Se incorporated on the Cl sublattice (Se$_{\mathrm{Cl}}$) in CdC$_4$N$_2$H$_4$Cl$_2$ (C2/m, No. 12) (Δμ from equilibrium with the host's decomposition products) was studied in r²SCAN+rVV10 with HSE06 band edges, where its defect formation energy at mid-gap equals 1.86 eV.